{"compound": "PbTiO3(100) [P4mm] with a Fe(100) [Im-3m] overlayer", "method": "r2SCAN+rVV10", "remark": "this method failed a lab check: work of separation", "work of interfacial separation [J/m²]": 2.63}
{"compound": "orthorhombic Ag1 Cs3 Si4", "space_group": "Pmmn, #59", "method": "HSE06", "calculated VBM–CBM gap [eV]": 1.67}
{"compound": "rhombohedral Ag1 As1 Ba2", "space_group": "R3m, #160", "method": "PBEsol", "CBM effective mass [m_e]": 0.38}
{"compound": "monoclinic Ba1 Ge1 Se3", "space_group": "C2/m, #12", "method": "HSE06", "calculated VBM–CBM gap [eV]": 2.15}
{"compound": "Ba6SnNb4O18", "space_group": "R-3m", "method": "r2SCAN", "average volume per atom [Å³ per atom]": 14.3}
{"compound": "tetragonal cadmium monoxide", "space_group": "P42/mnm, #136", "method": "HSE06", "calculated min. direct gap [eV]": 1.12, "calculated band gap including spin-orbit coupling [eV]": 1.11, "calculated minimum direct band gap with spin-orbit coupling [eV]": 1.11, "experiment": "CdO (Fm-3m): smallest direct gap = 2.26 eV (polycrystal, optical, degenerate n-type, annealed at 900 C, Burstein shifted, photocurrent spectroscopy), optical gap = 2.3 eV"}
{"compound": "rhombohedral Ba1 F1 Pt1", "space_group": "R-3m, #166", "method": "HSE06", "calculated VBM–CBM gap [eV]": 0.82}
{"compound": "K2ZrRuO6", "space_group": "Fm-3m", "method": "TM", "average volume per atom [Å³ per atom]": 12.9}
{"compound": "orthorhombic Ag3 Cl8 Ru1", "space_group": "C222, #21", "method": "r2SCAN+rVV10", "electron occupation of the 4d subshell per silver atom": 9.7, "occupied Ag 4d band center relative to the Fermi level [eV]": -2.68, "electron occupation of the 4d subshell per ruthenium atom": 6.3, "occupied Ru 4d band center relative to the Fermi level [eV]": -3.28, "electron occupation of the 3p subshell per chlorine atom": 5.4, "occupied Cl 3p band center relative to the Fermi level [eV]": -3.10}
{"compound": "tetragonal Cu1 Pd1 Zn1", "space_group": "I4mm, #107", "method": "r2SCAN", "plasma energy [eV]": 7.14, "rms electron group velocity at E_F [×10⁵ m/s]": 8.34, "product of resistivity and mean free path [×10⁻¹⁶ Ω m²]": 8.94, "plasma frequency along the direction where it is lowest [eV]": 6.74, "plasma frequency along the direction where it is highest [eV]": 7.89, "resistivity × MFP along the best axis [×10⁻¹⁶ Ω m²]": 8.66}
{"compound": "tetragonal Hf1 O1 Ti1 Zr2", "space_group": "P4/mmm, #123", "method": "r2SCAN", "mean Hf Bader volume [Å3]": 24.4, "mean Zr Bader volume [Å3]": 18.5, "mean Ti Bader volume [Å3]": 15.2, "mean O Bader volume [Å3]": 10.3}
{"compound": "β-In0.25Ga1.75O3/β-Al0.25In0.25Ga1.5O3 heterostructure on a (010) β-In0.25Ga1.75O3 substrate", "method": "a dielectric-dependent hybrid + spin-orbit coupling", "remark": "this method failed a lab check: barrier for holes", "valence band lineup (β-In0.25Ga1.75O3 measured from β-Al0.25In0.25Ga1.5O3) [eV]": -0.042}
{"compound": "Ru(0001)/Hf-terminated aluminium diboride-type HfB2(0001) interface", "method": "r2SCAN+rVV10", "work of separation (WoS) [J/m²]": 5.71, "work of adhesion W_ad (at most 2γ_metal) [J/m²]": 5.71, "equilibrium contact angle [°]": 41, "interlayer distance at the interface [Å]": 2.36}
{"compound": "Ba4Zn5As4O3", "space_group": "C2221", "method": "HSE06", "calculated VBM–CBM gap [eV]": 0.93}
{"compound": "orthorhombic B6 C1 Li1", "space_group": "Amm2, #38", "method": "r2SCAN shifted to the HSE06 gap", "long-wavelength limit of the optical refractive index n_∞": 2.62, "high-frequency dielectric constant ε_∞": 6.85, "589 nm refractive index": 2.73, "birefringence in the long-wavelength limit": 0.336, "birefringence (λ = 589 nm)": 0.422, "direct absorption onset at α = 1 μm⁻¹ [eV]": 3.09}
{"compound": "cubic Ge1 Mn1 Rh1 Ru1", "space_group": "F-43m, #216", "system": "-3% biaxial (001) strain at constant perpendicular cell length", "method": "PBEsol+DMFT", "maximum PM-phase persistent d-shell moment [μ_B]": 3.545, "instantaneous d-shell moment (maximum over sites) [μ_B]": 3.708}